With r2SCAN+rVV10, we obtain for KLuGeS4 in P21 an effective mass of electrons along the crystallographic b axis of 0.51 m0, an a-axis electron effective mass of 2.1 m0 and a me* (⊥ ab) of 32 m0.

With r2SCAN+U, we obtain for Co1 Li2 O4 Sn1 in C2 an electron effective mass in a direction tilted 2 degrees from the perpendicular to the ab plane of 0.50 m0 and an electron mass transverse to that direction of 0.40 m0.